Calculated properties

According to optB88-vdW, ReMo3S8 (Imm2) (remark: doubtful: it includes the strain energy of another functional's geometry) has an enthalpy of formation of -0.91 eV per atom.
At the DFT-PBEsol level, Ti5Fe4Ir (P4/mmm) shows an enthalpy of formation of -0.54 eV per atom.
According to DFT-PBEsol, BaCuBiTe3 (P2_1/m, #11) has an enthalpy of formation of -0.68 eV per atom.
According to MACE-MPA-0 (machine-learned potential), NbCrPt6 (P-6m2, #187) has an enthalpy of formation of -0.42 eV per atom.
At the BLYP level, rhenium trichloride (R-3m, #166) (remark: it relaxed far from the starting structure) shows an enthalpy of formation of -0.78 eV per atom. As measured, it has a formation enthalpy of -264 kJ/mol, or -0.684 eV/atom (298 K).
At the SOGGA level, LaScNi2Ga2 (P-3m1) shows an enthalpy of formation of -0.61 eV per atom.
According to DFT-r2SCAN, B17C5 (C2) has an enthalpy of formation of -0.10 eV per atom.
At the DFT-PBEsol level, Mg2AuAlTe4 (I-42m) shows an enthalpy of formation of -0.52 eV per atom.
According to MACE-MPA-0 (machine-learned potential), YIn2Ga2N5 (Immm, #71) has an enthalpy of formation of -0.21 eV per atom.
According to DFT-r2SCAN, RbAuH2 (R-3m, #166) has an enthalpy of formation of -0.28 eV per atom.
At the vdW-DF2 level, MoRu3NiSi7 (Pmm2, #25) (remark: doubtful: it includes the strain energy of another functional's geometry) shows an enthalpy of formation of 0.07 eV per atom.
At the DFT (LDA) level, Na3ScO3 (Pm-3m, #221) shows an enthalpy of formation of -2.31 eV per atom.
According to DFT-r2SCAN, 6H-Ba3NiRu2O9 has an enthalpy of formation of -2.08 eV per atom.
At the MS-PBEl level, Ti3Cd (P63/mmc) (remark: doubtful: it includes the strain energy of another functional's geometry) shows an enthalpy of formation of 0.03 eV per atom.
At the DFT-HSE06 level, Sr2Au2Bi (P4/mbm) shows an enthalpy of formation of -0.74 eV per atom.
At the r2SCAN+U level, NaMnGeF5 (C2/c, #15) shows an enthalpy of formation of -2.59 eV per atom.